Computed values

[r2SCAN+rVV10] monoclinic Ba2GeSe2S2 (space group P21/m, No. 11), at 300 K: a-axis κ_ph within one 100 nm crystallite = 0.84 W m⁻¹ K⁻¹, lattice thermal conductivity along the b axis within a single 100 nm grain = 1.1 W m⁻¹ K⁻¹, lattice contribution to the thermal conductivity along c within one grain of size 100 nm = 1.0 W m⁻¹ K⁻¹
[r2SCAN+rVV10] rhombohedral BiTlPo2 (space group R-3m, No. 166), at 300 K: a-axis κ_ph within one 100 nm crystallite = 1.1 W m⁻¹ K⁻¹, lattice thermal conductivity along the b axis within a single 100 nm grain = 1.1 W m⁻¹ K⁻¹, lattice contribution to the thermal conductivity along c within one grain of size 100 nm = 1.0 W m⁻¹ K⁻¹
[r2SCAN+rVV10] trigonal Hf2Se3S (space group P-3m1, No. 164), at 600 K: a-axis κ_ph within one 100 nm crystallite = 3.2 W m⁻¹ K⁻¹, lattice thermal conductivity along the b axis within a single 100 nm grain = 3.2 W m⁻¹ K⁻¹, lattice contribution to the thermal conductivity along c within one grain of size 100 nm = 0.65 W m⁻¹ K⁻¹
[DFT (r2SCAN)] Zn2SiO4 (space group R-3), at 600 K: a-axis κ_ph within one 100 nm crystallite = 1.9 W m⁻¹ K⁻¹, lattice thermal conductivity along the b axis within a single 100 nm grain = 1.9 W m⁻¹ K⁻¹, lattice contribution to the thermal conductivity along c within one grain of size 100 nm = 3.0 W m⁻¹ K⁻¹
[DFT (r2SCAN)] BeCdSi2As4 (space group I-4), at 300 K: a-axis κ_ph within one 100 nm crystallite = 6.7 W m⁻¹ K⁻¹, lattice thermal conductivity along the b axis within a single 100 nm grain = 6.7 W m⁻¹ K⁻¹, lattice contribution to the thermal conductivity along c within one grain of size 100 nm = 4.8 W m⁻¹ K⁻¹
[DFT (r2SCAN)] monoclinic magnesium iodate (Mg(IO3)2) (space group P21, No. 4), at 300 K: a-axis κ_ph within one 100 nm crystallite = 2.2 W m⁻¹ K⁻¹, lattice thermal conductivity along the b axis within a single 100 nm grain = 1.2 W m⁻¹ K⁻¹, lattice contribution to the thermal conductivity along c within one grain of size 100 nm = 2.1 W m⁻¹ K⁻¹
[r2SCAN+rVV10] trigonal Sr3Te2Se (space group P-3m1, No. 164), at 600 K: a-axis κ_ph within one 100 nm crystallite = 2.4 W m⁻¹ K⁻¹, lattice thermal conductivity along the b axis within a single 100 nm grain = 2.4 W m⁻¹ K⁻¹, lattice contribution to the thermal conductivity along c within one grain of size 100 nm = 2.6 W m⁻¹ K⁻¹
[DFT (r2SCAN)] scheelite-type neodymium arsenate, at 600 K: a-axis κ_ph within one 100 nm crystallite = 3.7 W m⁻¹ K⁻¹, lattice thermal conductivity along the b axis within a single 100 nm grain = 3.7 W m⁻¹ K⁻¹, lattice contribution to the thermal conductivity along c within one grain of size 100 nm = 2.8 W m⁻¹ K⁻¹
[r2SCAN+rVV10] hexagonal BiAgCa (space group P63mc, No. 186), at 300 K: a-axis κ_ph within one 100 nm crystallite = 1.2 W m⁻¹ K⁻¹, lattice thermal conductivity along the b axis within a single 100 nm grain = 1.2 W m⁻¹ K⁻¹, lattice contribution to the thermal conductivity along c within one grain of size 100 nm = 1.6 W m⁻¹ K⁻¹
[r2SCAN+rVV10] tetragonal GdKTe4 (space group P4/nbm, No. 125), at 300 K: a-axis κ_ph within one 100 nm crystallite = 1.4 W m⁻¹ K⁻¹, lattice thermal conductivity along the b axis within a single 100 nm grain = 1.4 W m⁻¹ K⁻¹, lattice contribution to the thermal conductivity along c within one grain of size 100 nm = 0.45 W m⁻¹ K⁻¹
[DFT (r2SCAN)] trigonal V2PdBaO8 (space group P-3, No. 147), at 600 K: a-axis κ_ph within one 100 nm crystallite = 1.6 W m⁻¹ K⁻¹, lattice thermal conductivity along the b axis within a single 100 nm grain = 1.6 W m⁻¹ K⁻¹, lattice contribution to the thermal conductivity along c within one grain of size 100 nm = 1.1 W m⁻¹ K⁻¹
[DFT (r2SCAN)] triclinic Dy2CuS2O14Te2 (space group P-1, No. 2), at 300 K: a-axis κ_ph within one 100 nm crystallite = 2.2 W m⁻¹ K⁻¹, lattice thermal conductivity along the b axis within a single 100 nm grain = 1.4 W m⁻¹ K⁻¹, lattice contribution to the thermal conductivity along c within one grain of size 100 nm = 1.6 W m⁻¹ K⁻¹
[r2SCAN+rVV10] monoclinic Sn2MnTe4 (space group C2/m, No. 12), at 300 K: a-axis κ_ph within one 100 nm crystallite = 0.74 W m⁻¹ K⁻¹, lattice thermal conductivity along the b axis within a single 100 nm grain = 1.0 W m⁻¹ K⁻¹, lattice contribution to the thermal conductivity along c within one grain of size 100 nm = 0.66 W m⁻¹ K⁻¹
[r2SCAN+U] tetragonal GaCoMgO4 (space group P4122, No. 91), at 600 K: a-axis κ_ph within one 100 nm crystallite = 11 W m⁻¹ K⁻¹, lattice thermal conductivity along the b axis within a single 100 nm grain = 11 W m⁻¹ K⁻¹, lattice contribution to the thermal conductivity along c within one grain of size 100 nm = 12 W m⁻¹ K⁻¹
[DFT (r2SCAN)] tetragonal Bi2DyO4I (space group P4/mmm, No. 123), at 300 K: a-axis κ_ph within one 100 nm crystallite = 5.9 W m⁻¹ K⁻¹, lattice thermal conductivity along the b axis within a single 100 nm grain = 5.9 W m⁻¹ K⁻¹, lattice contribution to the thermal conductivity along c within one grain of size 100 nm = 0.79 W m⁻¹ K⁻¹
[r2SCAN+U+rVV10] orthorhombic molybdenum pentoxide (Mo2O5) (space group Pmmn, No. 59), at 300 K: a-axis κ_ph within one 100 nm crystallite = 8.9 W m⁻¹ K⁻¹, lattice thermal conductivity along the b axis within a single 100 nm grain = 5.8 W m⁻¹ K⁻¹, lattice contribution to the thermal conductivity along c within one grain of size 100 nm = 6.1 W m⁻¹ K⁻¹
[r2SCAN+rVV10] monoclinic Sn2Cd2SbAs3 (space group C2, No. 5), at 600 K: a-axis κ_ph within one 100 nm crystallite = 1.3 W m⁻¹ K⁻¹, lattice thermal conductivity along the b axis within a single 100 nm grain = 1.4 W m⁻¹ K⁻¹, lattice contribution to the thermal conductivity along c within one grain of size 100 nm = 1.4 W m⁻¹ K⁻¹
[DFT (r2SCAN)] orthorhombic HoTeO3Cl (space group Pnma, No. 62), at 300 K: a-axis κ_ph within one 100 nm crystallite = 0.76 W m⁻¹ K⁻¹, lattice thermal conductivity along the b axis within a single 100 nm grain = 2.3 W m⁻¹ K⁻¹, lattice contribution to the thermal conductivity along c within one grain of size 100 nm = 1.4 W m⁻¹ K⁻¹
[r2SCAN+U] monoclinic AgFeSe2O8 (space group C2/m, No. 12), at 300 K: a-axis κ_ph within one 100 nm crystallite = 0.94 W m⁻¹ K⁻¹, lattice contribution to the thermal conductivity along c within one grain of size 100 nm = 0.77 W m⁻¹ K⁻¹
[r2SCAN+rVV10] monoclinic lithium tellurite (Li2TeO3) (space group C2/c, No. 15), at 300 K: a-axis κ_ph within one 100 nm crystallite = 6.1 W m⁻¹ K⁻¹, lattice thermal conductivity along the b axis within a single 100 nm grain = 5.5 W m⁻¹ K⁻¹, lattice contribution to the thermal conductivity along c within one grain of size 100 nm = 1.5 W m⁻¹ K⁻¹
[DFT (r2SCAN)] CdZn2S3 (space group Cc), at 600 K: a-axis κ_ph within one 100 nm crystallite = 2.5 W m⁻¹ K⁻¹, lattice thermal conductivity along the b axis within a single 100 nm grain = 2.2 W m⁻¹ K⁻¹, lattice contribution to the thermal conductivity along c within one grain of size 100 nm = 2.4 W m⁻¹ K⁻¹
[DFT (r2SCAN)] monoclinic BaNa2Si2O6 (space group P21, No. 4), at 300 K: a-axis κ_ph within one 100 nm crystallite = 0.87 W m⁻¹ K⁻¹, lattice thermal conductivity along the b axis within a single 100 nm grain = 2.0 W m⁻¹ K⁻¹, lattice contribution to the thermal conductivity along c within one grain of size 100 nm = 0.99 W m⁻¹ K⁻¹
[DFT (r2SCAN)] melilite-type Be2Pr2GeO7, at 300 K: a-axis κ_ph within one 100 nm crystallite = 4.3 W m⁻¹ K⁻¹, lattice thermal conductivity along the b axis within a single 100 nm grain = 4.3 W m⁻¹ K⁻¹, lattice contribution to the thermal conductivity along c within one grain of size 100 nm = 3.9 W m⁻¹ K⁻¹
[DFT (r2SCAN)] rhombohedral calcium orthotellurate (Ca3TeO6) (space group R-3, No. 148), at 600 K: a-axis κ_ph within one 100 nm crystallite = 3.4 W m⁻¹ K⁻¹, lattice thermal conductivity along the b axis within a single 100 nm grain = 3.4 W m⁻¹ K⁻¹, lattice contribution to the thermal conductivity along c within one grain of size 100 nm = 3.0 W m⁻¹ K⁻¹
[r2SCAN+rVV10] monoclinic Al2CaBa2As4 (space group C2/m, No. 12), at 600 K: a-axis κ_ph within one 100 nm crystallite = 0.84 W m⁻¹ K⁻¹, lattice thermal conductivity along the b axis within a single 100 nm grain = 1.8 W m⁻¹ K⁻¹, lattice contribution to the thermal conductivity along c within one grain of size 100 nm = 0.75 W m⁻¹ K⁻¹
[DFT (r2SCAN)] orthorhombic chromium disilicide (CrSi2) (space group Fddd, No. 70), at 300 K: a-axis κ_ph within one 100 nm crystallite = 20 W m⁻¹ K⁻¹, lattice thermal conductivity along the b axis within a single 100 nm grain = 16 W m⁻¹ K⁻¹, lattice contribution to the thermal conductivity along c within one grain of size 100 nm = 21 W m⁻¹ K⁻¹
[DFT (r2SCAN)] tetragonal TbNaO2 (space group I41/amd, No. 141), at 600 K: a-axis κ_ph within one 100 nm crystallite = 2.1 W m⁻¹ K⁻¹, lattice thermal conductivity along the b axis within a single 100 nm grain = 2.1 W m⁻¹ K⁻¹, lattice contribution to the thermal conductivity along c within one grain of size 100 nm = 2.1 W m⁻¹ K⁻¹
[r2SCAN+rVV10] tetragonal Ca4P2Te (space group I-42d, No. 122), at 300 K: a-axis κ_ph within one 100 nm crystallite = 1.4 W m⁻¹ K⁻¹, lattice thermal conductivity along the b axis within a single 100 nm grain = 1.4 W m⁻¹ K⁻¹, lattice contribution to the thermal conductivity along c within one grain of size 100 nm = 1.8 W m⁻¹ K⁻¹
[r2SCAN+U] BaSrMn2O6 (space group P63/mmc), at 300 K: a-axis κ_ph within one 100 nm crystallite = 3.5 W m⁻¹ K⁻¹, lattice thermal conductivity along the b axis within a single 100 nm grain = 3.5 W m⁻¹ K⁻¹, lattice contribution to the thermal conductivity along c within one grain of size 100 nm = 4.3 W m⁻¹ K⁻¹
[DFT (r2SCAN)] orthorhombic Al4As2O9 (space group Pbam, No. 55), at 600 K: a-axis κ_ph within one 100 nm crystallite = 4.3 W m⁻¹ K⁻¹, lattice thermal conductivity along the b axis within a single 100 nm grain = 5.1 W m⁻¹ K⁻¹, lattice contribution to the thermal conductivity along c within one grain of size 100 nm = 6.7 W m⁻¹ K⁻¹
[r2SCAN+rVV10] trigonal Cd2KRbP2 (space group P-3m1, No. 164), at 300 K: a-axis κ_ph within one 100 nm crystallite = 2.1 W m⁻¹ K⁻¹, lattice thermal conductivity along the b axis within a single 100 nm grain = 2.1 W m⁻¹ K⁻¹, lattice contribution to the thermal conductivity along c within one grain of size 100 nm = 0.76 W m⁻¹ K⁻¹
[DFT (r2SCAN)] monoclinic CaAu2S4O16 (space group C2/m, No. 12), at 300 K: a-axis κ_ph within one 100 nm crystallite = 1.0 W m⁻¹ K⁻¹, lattice thermal conductivity along the b axis within a single 100 nm grain = 3.8 W m⁻¹ K⁻¹, lattice contribution to the thermal conductivity along c within one grain of size 100 nm = 1.2 W m⁻¹ K⁻¹